Calculated properties

| Formula | Symmetry | Functional | S_vib at 50 K [J/(mol K)] | S_vib at 100 K [J/(mol K)] | S_vib at 200 K [J/(mol K)] | S_vib at 298 K [J/(mol K)] | S_vib at 600 K [J/(mol K)] | S_vib at 1000 K [J/(mol K)] |
|---|---|---|---|---|---|---|---|---|
| Tb2O2S | P-3m1 | r²SCAN | 9.0 | 33.0 | 82.5 | 121.5 | 201.0 | 263.0 |